At the rev-vdW-DF2 level, LuGaCl₆ (C2, No. 5) shows a k (193 nm) of 1.178. At the PBEsol level, K₂HgTe₂ (I4/mmm, No. 139) shows a k (193 nm) of 1.431 and a static refractive index n(0) averaged over directions of 2.030.